Calculated properties

formula  space group  theory  result
Ag9 Ga2 Sn1  #164  r2SCAN  volume of the unit cell 211.3 Å³; number of formula units Z 1
K4 O12 Sr1 U3  #229  r²SCAN+rVV10  volume of the unit cell (Z = 2) 652.0 Å³
scheelite SrWO₄  -  r²SCAN+U  volume of the unit cell 352.1 Å³; number of atoms in the cell 24
Ag3 Au1 Cu1  #15  MACE-MPA-0 (machine-learned potential)  volume of the unit cell 338.4 Å³; number of atoms in the cell 20; volume per atom 16.92 Å³
La1 Pd1 Si3  #107  r2SCAN  volume of the unit cell 183.8 Å³; number of formula units Z 2
Ga6 In1 P4 Sb3  #8  r2SCAN  volume of the unit cell (Z = 2) 681.7 Å³
rutile-type ZnF₂  -  PBEsol+D3  volume of the unit cell (6 atoms) 68.86 Å³
Ba1 Bi1 Cs2 Rb1 Te3 Zr1  #14  r2SCAN  volume of the unit cell 1844 Å³; number of formula units Z 4; volume per atom 51.22 Å³
BaGe2O5  Cmce  HSE06  volume of the unit cell 787.8 Å³; number of formula units Z 8
Bi2 Sr1 Te4  #166  r2SCAN  volume of the unit cell (hexagonal axes, 21 atoms) 776.2 Å³
YGa  Cmcm  rev-vdW-DF2  volume of the unit cell (Z = 4) 190.2 Å³
Cr3 Fe1 Na2 O8  #12  PBE+U  volume of the unit cell 325.6 Å³; number of formula units Z 2; volume per atom 11.63 Å³
C1 S1 Se1 Ta2  #186  r²SCAN+rVV10  volume of the unit cell 164.0 Å³; number of formula units Z 2
As1 Au1 Ba1  #194  MACE-MPA-0 (machine-learned potential)  volume of the unit cell (6 atoms) 169.0 Å³
Al1 As2 Ga1  #156  HSE06  volume of the unit cell (12 atoms) 275.3 Å³
W2Te3Se  P63/mmc  r²SCAN+rVV10  volume of the unit cell 589.4 Å³; number of formula units Z 4
Fe1 Nd1 O4 Sr1  #107  r²SCAN+U  volume of the unit cell 186.1 Å³; number of formula units Z 2
Al1 Mg3 O7 Sb1  #107  r2SCAN  volume of the unit cell (24 atoms) 269.0 Å³; volume per atom 11.21 Å³
I1 La1 Lu2 O4  #63  PBE  volume of the unit cell (32 atoms) 548.5 Å³; volume per atom 17.14 Å³
P2 Rb1 Sn2  #166  rev-vdW-DF2  volume of the unit cell (hexagonal axes) 412.3 Å³; number of formula units Z 3; volume per atom 27.49 Å³
B3 Ga1 N2 P2  #156  LDA  volume of the unit cell 93.06 Å³; number of atoms in the cell 8; volume per atom 11.63 Å³
Cu2 S1  #63  r2SCAN  volume of the unit cell 194.5 Å³; number of formula units Z 4
La2 Pt1 Si2  #63  r2SCAN  volume of the unit cell (Z = 4) 478.8 Å³; volume per atom 23.94 Å³
Cs1 Cu2 F4 Tl1  #23  r2SCAN  volume of the unit cell 318.3 Å³; number of atoms in the cell 16